First-principles data

Crystal & Symmetry & Functional & Energy above the hull (EAH) [meV per atom] & Calculated density [g/cc] & ΔH_f (incl. SOC) [eV per atom] \\
\hline
CsSrVI6 & C2 & r2SCAN+U+rVV10 & 94 & 3.93 & -1.221 \\